Calculated properties

Compound & Space group & System & Theory & Remark & Result \\
\hline
SrSnSi3O9 & P-6c2 & point defect V(Sr), at the chemical potential limit most favorable to the defect & r2SCAN with HSE06 band edges & further charges may be stable & ΔE_f(q = -1) with the Fermi energy at the VBM 6.23 eV; ΔE_f(q = -2) with the Fermi energy at the VBM 8.31 eV \\
chalcopyrite CuGaSe2 & I-42d & point defect Ga(Se), at the chemical potential limit most favorable to the defect & r2SCAN with HSE06 band edges & - & ΔE_f(q = -1) with the Fermi energy at the VBM 3.33 eV; ΔE_f(q = -2) with the Fermi energy at the VBM 5.15 eV \\
In4AsP3 & P-43m & point defect V(In), at the chemical potential limit most favorable to the defect & r2SCAN+rVV10 with HSE06 band edges & - & ΔE_f(q = +3) with the Fermi energy at the VBM 1.85 eV; ΔE_f(q = +2) with the Fermi energy at the VBM 2.16 eV; ΔE_f(q = +1) with the Fermi energy at the VBM 2.10 eV; ΔE_f(q = 0) with the Fermi energy at the VBM 3.03 eV; ΔE_f(q = -2) with the Fermi energy at the VBM 4.66 eV; ΔE_f(q = -3) with the Fermi energy at the VBM 5.52 eV \\
sellaite (MgF2) & - & point defect V(F), at the chemical potential limit most favorable to the defect & r2SCAN with HSE06 band edges & - & ΔE_f(q = +1) with the Fermi energy at the VBM -5.42 eV; ΔE_f(q = 0) with the Fermi energy at the VBM 1.54 eV; ΔE_f(q = -1) with the Fermi energy at the VBM 9.83 eV \\
YAlTeO6 & P-31c & point defect Mg(Al), at the chemical potential limit most favorable to the defect & r2SCAN with HSE06 band edges & further charges may be stable & ΔE_f(q = 0) with the Fermi energy at the VBM 1.95 eV; ΔE_f(q = -1) with the Fermi energy at the VBM 3.33 eV \\
spinel MgSc2Se4 & - & point defect Al(Mg), at the chemical potential limit most favorable to the defect & r2SCAN with HSE06 band edges & - & ΔE_f(q = +1) with the Fermi energy at the VBM -1.40 eV; ΔE_f(q = 0) with the Fermi energy at the VBM 0.59 eV \\
cinnabar-type HgSe & - & point defect Hg(Se), at the chemical potential limit most favorable to the defect & r2SCAN+rVV10 with HSE06 band edges & - & ΔE_f(q = +2) with the Fermi energy at the VBM -0.67 eV; ΔE_f(q = +1) with the Fermi energy at the VBM 0.23 eV; ΔE_f(q = 0) with the Fermi energy at the VBM 1.16 eV \\
SbAsO4 & P21/m & point defect Si(As), at the chemical potential limit most favorable to the defect & r2SCAN+rVV10 with HSE06 band edges & further charges may be stable & ΔE_f(q = 0) with the Fermi energy at the VBM 1.74 eV; ΔE_f(q = -1) with the Fermi energy at the VBM 2.63 eV \\
Ba5Pt2O9 & P321 & point defect N(O), defect at 3f (0.15, 0, 0.5), synthesis conditions under which it forms most readily & r2SCAN with HSE06 band edges & - & ΔE_f(q = 0) with the Fermi energy at the VBM 3.12 eV; ΔE_f(q = -1) with the Fermi energy at the VBM 4.90 eV \\
CuAu-type InGaAs2 & - & point defect C(As), at the chemical potential limit most favorable to the defect & r2SCAN+rVV10 with HSE06 band edges & - & ΔE_f(q = 0) with the Fermi energy at the VBM 2.48 eV; ΔE_f(q = -1) with the Fermi energy at the VBM 2.50 eV \\
InAlAs2 & R3m & point defect H(i), at the chemical potential limit most favorable to the defect & r2SCAN+rVV10 with HSE06 band edges & - & ΔE_f(q = +1) with the Fermi energy at the VBM 1.44 eV; ΔE_f(q = -1) with the Fermi energy at the VBM 2.51 eV \\
stannite CuZn2InS4 & I-42m & point defect V(Cu), at the chemical potential limit most favorable to the defect & r2SCAN with HSE06 band edges & - & ΔE_f(q = 0) with the Fermi energy at the VBM 1.08 eV; ΔE_f(q = -1) with the Fermi energy at the VBM 1.21 eV \\
wurtzite ZnO & - & point defect Rh(Zn), at the chemical potential limit most favorable to the defect & r2SCAN with HSE06 band edges & - & ΔE_f(q = +2) with the Fermi energy at the VBM -0.27 eV; ΔE_f(q = +1) with the Fermi energy at the VBM 0.85 eV; ΔE_f(q = 0) with the Fermi energy at the VBM 2.27 eV \\
CaMgSi2O6 diopside & - & point defect V(Ca), at the chemical potential limit most favorable to the defect & r2SCAN with HSE06 band edges & - & ΔE_f(q = -1) with the Fermi energy at the VBM 4.86 eV; ΔE_f(q = -2) with the Fermi energy at the VBM 7.38 eV \\
t-ZrO2 & - & point defect Ni(i), at the chemical potential limit most favorable to the defect & r2SCAN with HSE06 band edges & further charges may be stable & ΔE_f(q = +4) with the Fermi energy at the VBM -6.87 eV; ΔE_f(q = +3) with the Fermi energy at the VBM -5.17 eV; ΔE_f(q = +2) with the Fermi energy at the VBM -3.50 eV; ΔE_f(q = +1) with the Fermi energy at the VBM -0.04 eV; ΔE_f(q = 0) with the Fermi energy at the VBM 4.27 eV \\
ScVTe2O8 & P21/c & Te on Sc's site, in the growth that favours it most & r2SCAN+rVV10 with HSE06 band edges & - & ΔE_f(q = +3) with the Fermi energy at the VBM -4.94 eV; ΔE_f(q = +2) with the Fermi energy at the VBM -3.06 eV; ΔE_f(q = +1) with the Fermi energy at the VBM -1.57 eV; ΔE_f(q = 0) with the Fermi energy at the VBM 1.41 eV \\